Simulation summary

According to r2SCAN+rVV10, C16H24CoN2O14S2 in P-1 has a m*_DOS (electrons) of 5.4 m_0, a 300 K effective density of conduction-band states NC of 3.2e+20 cm^-3, an energy separation to the next conduction band of the same spin of 0.23 eV, an energy separation to the opposite-spin conduction band minimum of 0.00 eV, a DOS effective mass m*_DOS (holes) of 15 m_0 and a NV (300 K) of 1.4e+21 cm^-3. According to r2SCAN+U, CaLaCrVO6 in Pc has a m*_DOS (electrons) of 9.2 m_0, a 300 K effective density of conduction-band states NC of 7.1e+20 cm^-3, an energy separation to the next conduction band of the same spin of 0.00 eV, a hole effective mass mp* of 18 m_0, a DOS effective mass m*_DOS (holes) of 13 m_0 and a NV (300 K) of 1.1e+21 cm^-3. According to r2SCAN+U, dirubidium uranium hexachloride (Rb₂UCl₆) in C2/m has a m*_DOS (electrons) of 5.9 m_0, a 300 K effective density of conduction-band states NC of 3.6e+20 cm^-3, an energy separation to the next conduction band of the same spin of 0.01 eV, an energy separation to the opposite-spin conduction band minimum of 0.92 eV, a hole effective mass mp* of 25 m_0 and a DOS effective mass m*_DOS (holes) of 7.8 m_0. At the r²SCAN level, AmGeO in R3̄m shows a m*_DOS (electrons) of 4.4 m_0, a 300 K effective density of conduction-band states NC of 2.3e+20 cm^-3, an energy separation to the next conduction band of the same spin of 1.20 eV, a hole effective mass mp* of 1.0 m_0, a DOS effective mass m*_DOS (holes) of 2.6 m_0 and a NV (300 K) of 1.1e+20 cm^-3.